PBEsol + SOC run on LaMgPt4 in F-43m finished: temperature coefficient of resistivity at 300 K = 0.34 % per K, electrical resistivity at 77 K = 10 μΩ-cm, resistivity of a 8 nm nanowire along the most favorable of the three axes at 300 K = 69 μΩ-cm, current-weighted carrier mean free path ℓ (300 K) = 3.5 nm, Drude relaxation time at 300 K = 7.4 fs, electron thermal conductivity k_e at 300 K (WF law) = 15 W/(m K)
PBEsol + SOC run on Zr2SbP in P63/mmc finished: temperature coefficient of resistivity at 300 K = 0.38 % per K, electrical resistivity at 77 K = 3.9 μΩ-cm, resistivity of a 8 nm nanowire along the most favorable of the three axes at 300 K = 67 μΩ-cm, current-weighted carrier mean free path ℓ (300 K) = 15 nm, Drude relaxation time at 300 K = 30 fs, electron thermal conductivity k_e at 300 K (WF law) = 24 W/(m K)
PBEsol + SOC run on Ta4NbRh in Cmmm finished: temperature coefficient of resistivity at 300 K = 0.36 % per K, electrical resistivity at 77 K = 1.9 μΩ-cm, resistivity of a 8 nm nanowire along the most favorable of the three axes at 300 K = 18 μΩ-cm, current-weighted carrier mean free path ℓ (300 K) = 10 nm, Drude relaxation time at 300 K = 16 fs, electron thermal conductivity k_e at 300 K (WF law) = 57 W/(m K)
PBEsol + SOC run on B1 hafnium nitride finished: temperature coefficient of resistivity at 300 K = 0.42 % per K, electrical resistivity at 77 K = 1.5 μΩ-cm, resistivity of a 8 nm nanowire along the most favorable of the three axes at 300 K = 17 μΩ-cm, current-weighted carrier mean free path ℓ (300 K) = 6.0 nm, Drude relaxation time at 300 K = 5.1 fs, electron thermal conductivity k_e at 300 K (WF law) = 64 W/(m K)
DFT-r2SCAN run on CaNiGe2 in Cmcm finished: temperature coefficient of resistivity at 300 K = 0.36 % per K, electrical resistivity at 77 K = 3.8 μΩ-cm, resistivity of a 8 nm nanowire along the most favorable of the three axes at 300 K = 28 μΩ-cm, current-weighted carrier mean free path ℓ (300 K) = 6.4 nm, Drude relaxation time at 300 K = 9.4 fs, electron thermal conductivity k_e at 300 K (WF law) = 33 W/(m K)
DFT-r2SCAN run on Ti3N in R-3c finished: temperature coefficient of resistivity at 300 K = 0.41 % per K, electrical resistivity at 77 K = 7.7 μΩ-cm, resistivity of a 8 nm nanowire along the most favorable of the three axes at 300 K = 62 μΩ-cm, current-weighted carrier mean free path ℓ (300 K) = 2.0 nm, Drude relaxation time at 300 K = 7.8 fs, electron thermal conductivity k_e at 300 K (WF law) = 9.0 W/(m K)
DFT-r2SCAN run on D024 ZrPd3 in P63/mmc finished: temperature coefficient of resistivity at 300 K = 0.36 % per K, electrical resistivity at 77 K = 2.3 μΩ-cm, resistivity of a 8 nm nanowire along the most favorable of the three axes at 300 K = 51 μΩ-cm, current-weighted carrier mean free path ℓ (300 K) = 30 nm, Drude relaxation time at 300 K = 38 fs, electron thermal conductivity k_e at 300 K (WF law) = 49 W/(m K)
DFT-r2SCAN run on L12 ScIn3 finished: temperature coefficient of resistivity at 300 K = 0.35 % per K, electrical resistivity at 77 K = 2.8 μΩ-cm, resistivity of a 8 nm nanowire along the most favorable of the three axes at 300 K = 31 μΩ-cm, current-weighted carrier mean free path ℓ (300 K) = 8.4 nm, Drude relaxation time at 300 K = 8.2 fs, electron thermal conductivity k_e at 300 K (WF law) = 48 W/(m K)
DFT-PBEsol run on Pd5Se4 in P21/c finished: temperature coefficient of resistivity at 300 K = 0.35 % per K, electrical resistivity at 77 K = 6.8 μΩ-cm, resistivity of a 8 nm nanowire along the most favorable of the three axes at 300 K = 59 μΩ-cm, current-weighted carrier mean free path ℓ (300 K) = 7.0 nm, Drude relaxation time at 300 K = 17 fs, electron thermal conductivity k_e at 300 K (WF law) = 19 W/(m K)
DFT-r2SCAN run on ditungsten carbide in P-31m finished: temperature coefficient of resistivity at 300 K = 0.38 % per K, electrical resistivity at 77 K = 8.0 μΩ-cm, resistivity of a 8 nm nanowire along the most favorable of the three axes at 300 K = 56 μΩ-cm, current-weighted carrier mean free path ℓ (300 K) = 2.4 nm, Drude relaxation time at 300 K = 4.1 fs, electron thermal conductivity k_e at 300 K (WF law) = 16 W/(m K)
DFT-r2SCAN run on Nb2Cr3Al in R-3m finished: temperature coefficient of resistivity at 300 K = 0.39 % per K, electrical resistivity at 77 K = 2.1 μΩ-cm, resistivity of a 8 nm nanowire along the most favorable of the three axes at 300 K = 30 μΩ-cm, current-weighted carrier mean free path ℓ (300 K) = 6.7 nm, Drude relaxation time at 300 K = 14 fs, electron thermal conductivity k_e at 300 K (WF law) = 39 W/(m K)